Simulation summary

r2SCAN with spin–orbit coupling gives Sr4CaTe5 in I4/mmm a SOC-corrected r2SCAN band gap of 1.80 eV.

r²SCAN gives triclinic Mg₂V₂O₇ (remark: without LO-TO splitting) a highest phonon wavenumber at q = 0 (without LO–TO splitting) of 1040 cm-1.

HSE06 with spin–orbit coupling gives the MgS₀.₂₅Se₀.₆₈₇₅Te₀.₀₆₂₅/InP heterojunction on InP(110) a ΔE_v (first layer relative to the second layer) of -1.119 eV, a calculated E_g(first layer) of 3.228 eV and a calculated E_g(second layer) of 1.384 eV.

SevenNet-0 (machine-learned potential) predicts that AgICl6 in Fm-3m has a G_Hill of 2.21 GPa, an aggregate Young's modulus Y (VRH) of 6.46 GPa, a C11 of 29.36 GPa, a C12 of 25.98 GPa, a C44 of 2.65 GPa and a VRH Poisson's ratio of 0.460.

r²SCAN gives ordered Ba₀.₅Sr₁.₅ScGaO₅ in P2₁ a magnetization M of 0.00 μB/atom.

r2SCAN+rVV10 with HSE06 band edges gives Se_{Br} in K₈At₅Br₃ in R-3m (defect formation energy minimized over growth conditions) (remark: further charges may be stable) a formation energy in the 0 charge state with the Fermi level at the valence band maximum of 1.00 eV and a formation energy in the -1 charge state with the Fermi level at the valence band maximum of 2.70 eV.

r2SCAN+rVV10 predicts that CsBaAsSe₄ in P2₁/m has an energy separation between the two highest valence bands of 0.12 eV.

r²SCAN gives CuAu5Bi in P4/mmm a L* of 86, an a* of -1, a b* value of 6 and a CIELAB chroma of 6.

HSE gives Cu₂GaBS₄ in I-4 a calculated energy gap of 3.10 eV.

HSE06 with spin–orbit coupling gives conduction electrons in cubic In₂Ge₂O₇ a maximum PF/τ at room temperature of 2.0 ×10¹⁰ W/(m K² s), a maximum PF/τ at 600 K of 5.6 ×10¹⁰ W/(m K² s) and a maximum PF/τ at 900 K of 10 ×10¹⁰ W/(m K² s).

r²SCAN predicts that Y₅Co₂Zn in I4/mcm has a plasma frequency ω_p of 1.64 eV, a v_F,rms of 1.80 ×10⁵ m/s, a smallest principal plasma frequency of 1.38 eV and a maximum plasma frequency of 1.75 eV.

r2SCAN+U+rVV10 gives Cu₂MnBr₆ in C2/c a magnetization M of 0.33 μB/atom.

r²SCAN predicts that La5MgZn4 in P4/mmm has a L* of 83, an a* of -2, a b* value of 0.00 and a CIELAB chroma of 2.

GGA-PBEsol predicts that Sr4PoS3 in Pm-3m has a static dielectric constant κ of 16.2.

r²SCAN gives YMg₄Ag₅ in P4/mmm a L* of 84, an a* of 1, a b* value of -6 and a CIELAB chroma of 6.

r2SCAN with HSE06 band edges predicts that Zr_{La} in orthorhombic LaGaO₃ in Pnma (defect formation energy minimized over growth conditions) has a formation energy in the +1 charge state with the Fermi level at the valence band maximum of -1.70 eV and a formation energy in the -1 charge state with the Fermi level at the valence band maximum of 8.66 eV.